Calculated properties

r2SCAN+rVV10 run on triclinic Ca4 N4 Zr1 (space group P-1, no. 2) finished: unit cell volume (18 atoms) = 302.6 Å³
rev-vdW-DF2 run on InBN2 (space group P-6m2) finished: unit cell volume = 154.2 Å³, number of formula units Z = 3, volume per atom = 12.85 Å³
DFT-r2SCAN run on orthorhombic Pb3 Si3 Sn2 (space group Amm2, no. 38) finished: unit cell volume (16 atoms) = 500.1 Å³
r2SCAN+U run on triclinic B2 In1 Mn1 O6 (space group P-1, no. 2) finished: unit cell volume = 97.90 Å³, number of formula units Z = 1, volume per atom = 9.790 Å³
revTPSS run on tetragonal Al1 Fe1 (space group P4/mmm, no. 123) finished: unit cell volume (2 atoms) = 23.32 Å³
DFT-PBEsol run on cubic SrSnO3 finished: unit cell volume = 66.69 Å³, number of formula units Z = 1
DFT-r2SCAN run on tetragonal Ag2 B1 In1 Se4 (space group I-4, no. 82) finished: unit cell volume = 375.4 Å³, number of atoms in the cell = 16, volume per atom = 23.46 Å³
SevenNet-l3i5 (machine-learned potential) run on Zn2Si2C3 (space group R3m) finished: unit cell volume (hexagonal axes) = 236.6 Å³, number of formula units Z = 3, volume per atom = 11.27 Å³
rVV10 run on triclinic C10H12N2O4 (space group P-1, no. 2) finished: unit cell volume (Z = 1) = 241.5 Å³, volume per atom = 8.626 Å³
r2SCAN+rVV10 run on C15H15ClCuN3 (space group Cmc21) finished: unit cell volume = 1547 Å³, number of formula units Z = 4
DFT-r2SCAN run on 6H-RbMgH3 finished: unit cell volume (30 atoms) = 428.1 Å³
DFT-PBEsol run on ThCoGaH2 (space group P63/mmc) finished: unit cell volume (Z = 2) = 122.8 Å³
DFT-PBEsol run on Hf2C (space group P-3m1) finished: unit cell volume (Z = 1) = 48.20 Å³
DFT (LDA) run on rhombohedral Cd1 O3 Se1 (space group R-3c, no. 167) finished: unit cell volume (hexagonal axes) = 417.7 Å³, number of atoms in the cell = 30, volume per atom = 13.92 Å³
MS0 run on A15 Nb3Al (space group Pm-3n) finished: unit cell volume (Z = 2) = 137.8 Å³
r2SCAN+rVV10 run on trigonal Bi4 Cd1 Te7 (space group P-3m1, no. 164) finished: unit cell volume = 405.0 Å³, number of formula units Z = 1
DFT-HSE06 run on NiZrO3 (space group R-3) finished: unit cell volume (hexagonal axes) = 341.5 Å³, number of atoms in the cell = 30
DFT-PBEsol run on cubic SrRuO3 (space group Pm-3m, no. 221) finished: unit cell volume = 59.64 Å³, number of formula units Z = 1, volume per atom = 11.93 Å³
PET-OMat-S (machine-learned potential) run on tetragonal ordered Rb1.5K0.5O (space group P-4m2, no. 115) finished: unit cell volume (6 atoms) = 156.5 Å³
r2SCAN+rVV10 run on rhombohedral K4 Te8 U1 Y3 (space group R-3m, no. 166) finished: unit cell volume (hexagonal axes, Z = 3) = 1704 Å³
DFT-PBEsol run on Y3Co4As4 (space group Immm) finished: unit cell volume = 359.0 Å³, number of atoms in the cell = 22
DFT-HSE06 run on tetragonal Hf1 In1 Sc1 (space group P4/nmm, no. 129) finished: unit cell volume = 142.7 Å³, number of formula units Z = 2
r2SCAN+U run on orthorhombic Mo2 O4 Si1 (space group Fddd, no. 70) finished: unit cell volume = 690.5 Å³, number of formula units Z = 8, volume per atom = 12.33 Å³
vdW-DF-cx run on rhombohedral Br1 Cs1 F2 (space group R-3m, no. 166) finished: unit cell volume (hexagonal axes) = 274.5 Å³, number of atoms in the cell = 12, volume per atom = 22.87 Å³
MACE-MPA-0 (machine-learned potential) run on rhombohedral Cu2 P1 Se1 (space group R-3m, no. 166) finished: unit cell volume (hexagonal axes, 12 atoms) = 190.1 Å³
PET-OMAD-S (machine-learned potential) run on monoclinic As1 Au2 Ca2 P1 (space group Cm, no. 8) finished: unit cell volume = 255.7 Å³, number of formula units Z = 2
DFT-PBE run on MnP-type NiSi (space group Pnma) finished: unit cell volume (Z = 4) = 97.71 Å³, volume per atom = 12.21 Å³
DFT-PBEsol run on rutile IrO2 finished: unit cell volume = 63.65 Å³, number of atoms in the cell = 6
r2SCAN+rVV10 run on tetragonal Ag2 Bi1 Cu1 Se4 (space group I-42m, no. 121) finished: unit cell volume (16 atoms) = 416.8 Å³
DFT-PBEsol run on tetragonal Ga2 Li1 Sc2 (space group P4/mbm, no. 127) finished: unit cell volume (Z = 2) = 187.1 Å³
DFT-PBE run on cubic Mg4 N4 Zr1 (space group P-43m, no. 215) finished: unit cell volume = 120.7 Å³, number of formula units Z = 1
r2SCAN+U run on tetragonal Co1 Li2 O4 Sn1 (space group I-4m2, no. 119) finished: unit cell volume (16 atoms) = 155.5 Å³